First-principles data

According to r²SCAN shifted to the HSE06 gap, monoclinic YAg2ScSe4 [P2/m] has a n(589 nm) for E ⊥ bc of 2.96, a n (E ∥ c, λ = 589 nm) of 3.13 and an index of refraction for b-polarized light (589 nm) of 3.16.
At the r2SCAN meta-GGA level, hexagonal PuPdP [P63/mmc] shows an energy above the convex hull of 0.0 meV/atom, a cohesive energy of the solid of 4.77 eV per atom, a mass density of 10.75 g cm⁻³ and a ΔEf with SOC of -1.157 eV per atom.
At the HSE06 hybrid DFT level, the tetragonal Y4Al2O (100) surface [I4/mmm] (11.4 Å film) shows an E_vac − EF of 3.04 eV.
At the HSE06 hybrid DFT level, gamma-CuMoO4 shows a calculated band gap of 3.51 eV.
At the HSE06 hybrid DFT level, CsTl2In3Br6 [C2/m] shows a calculated band gap of 2.53 eV.
According to DD-r²SCANH, a neutral vacancy on the In sublattice (V_In) in orthorhombic In2GaAl3Sb6 [Pmm2] (48-atom cell) has a calculated widest gap in the density of states around EF of 0.747 eV and a highest spin moment of any atom of 0.245 Bohr magnetons.
At the PBEsol+U, on the structure from r²SCAN+U level, trigonal LiMnVF6 [P321] shows a high-frequency dielectric constant of 2.51.
According to r²SCAN+U, orthorhombic V2SiO5 [Fddd] has an energy offset ΔE to the next same-spin valence band of 0.35 eV.